Calculated properties

Task: estimate the r2SCAN meta-GGA result for LaNi4Ga2As2 [No. 139].
Answer: net moment 0.00 μB/formula unit

Task: estimate the r2SCAN meta-GGA result for Ta2NiGe [No. 11].
Answer: net moment 0.00 μB/formula unit

Q: What does r2SCAN meta-GGA give for low-temperature monoclinic barium bismuthate [No. 14]?
A: The net moment is 0.00 μB/formula unit.

Task: estimate the r2SCAN+U result for NaLi2CoF6 [No. 1].
Answer: net moment 0.00 μB/formula unit

Task: estimate the r2SCAN meta-GGA result for Y2ZrN3 [C2/m].
Answer: net moment 0.00 μB/formula unit

Task: estimate the r2SCAN+rVV10 result for KMgPu2Cl8 [No. 10].
Answer: net moment 11.00 μB/formula unit

Task: estimate the r2SCAN meta-GGA result for CaFeO2Br [No. 12] (remark: other calculations of this phase find no net moment).
Answer: net moment 5.00 μB/formula unit

Q: What does DFT (PBEsol) give for Fe2Pt2Pd5 [C2/m]?
A: The net moment is 8.19 μB/formula unit.

Task: estimate the HSE06 hybrid DFT result for Bi2Si3O9 [No. 176].
Answer: net moment 0.00 μB/formula unit

Task: estimate the SCAN result for CoPt7 [No. 225].
Answer: net moment 4.28 μB/formula unit

Task: estimate the r2SCANh result for Ge7MoTe16 [No. 5].
Answer: net moment 0.00 μB/formula unit

Q: What does r2SCAN meta-GGA give for Rb8Al8O15(O2) [No. 1]?
A: The net moment is 0.00 μB/formula unit.

Task: estimate the r2SCAN+U result for La2Ti3O9 [I4mm].
Answer: net moment 0.00 μB/formula unit

Q: What does r2SCAN meta-GGA give for SrTa2Ru3 [No. 123]?
A: The net moment is 0.00 μB/formula unit.

Q: What does r2SCAN+U give for V(CO3)2 (vanadium(IV) carbonate) [No. 15]?
A: The net moment is 1.00 μB/formula unit.

Q: What does HSE06 hybrid DFT give for Mo2Ru7Co3 [No. 6] (remark: another spin order may be lower)?
A: The net moment is 5.77 μB/formula unit.

Task: estimate the r2SCAN meta-GGA result for Lu3Ge2F17 [P-1].
Answer: net moment 0.00 μB/formula unit

Q: What does r2SCAN+rVV10 give for PdGeS [No. 198]?
A: The net moment is 0.00 μB/formula unit.

Task: estimate the SOGGA result for NiSnO3 (nickel stannate) [No. 148] (remark: other calculations of this phase find no net moment).
Answer: net moment 2.0 μB/formula unit

Task: estimate the r2SCAN meta-GGA result for ScMg2Si2 [No. 2].
Answer: net moment 0.00 μB/formula unit

Task: estimate the r2SCAN meta-GGA result for VCr6Mn2 [C2/m].
Answer: net moment 0.00 μB/formula unit

Q: What does r2SCAN meta-GGA give for KNaLa2V2O8 [P21/m]?
A: The net moment is 0.00 μB/formula unit.

Q: What does r2SCAN+rVV10 give for PbGe2S4 [No. 40]?
A: The net moment is 0.00 μB/formula unit.

Task: estimate the optB86b-vdW result for Ru2Co5Ge2Si2 [P3m1] (remark: another spin order may be lower).
Answer: net moment 2.02 μB/formula unit

Q: What does r2SCAN+U give for CuCo2F6 [No. 12]?
A: The net moment is 5.00 μB/formula unit.

Task: estimate the r2SCAN+rVV10 result for Li6MgO [No. 166].
Answer: net moment 0.00 μB/formula unit

Q: What does r2SCAN+rVV10 give for CuIn31P31At [Cm]?
A: The net moment is 0.00 μB/formula unit.

Task: estimate the r2SCAN meta-GGA result for Sr4Ni2Ti2O11 [P4/mmm].
Answer: net moment 0.39 μB/formula unit

Task: estimate the r2SCAN+U result for LiCo4GaO8 [No. 166].
Answer: net moment 0.00 μB/formula unit

Task: estimate the r2SCANh result for Li3AsSe4 [No. 121].
Answer: net moment 0.00 μB/formula unit

Q: What does r2SCAN meta-GGA give for CaCoSn [No. 129] (remark: other calculations of this phase find no net moment)?
A: The net moment is 1.65 μB/formula unit.

Task: estimate the PBE0 result for CsRb3Cl4 [Im-3m].
Answer: net moment 0.00 μB/formula unit